Within derived from HSE06 and from an estimate of the branch point (r2SCAN+rVV10), TlGa3O6 (space group Pna21) is found to have a shifted height of the branch point above the conduction-band bottom of 0.65 eV.